When Sc2TiInO6 [R3] is calculated with r2SCAN, the cell volume (hexagonal axes, 30 atoms) is 353.5 Å³ and the volume per atom is 11.78 Å³.

When TaWMo [Cmmm, No. 65] is calculated with r2SCAN, the cell volume (Z = 4) is 197.4 Å³.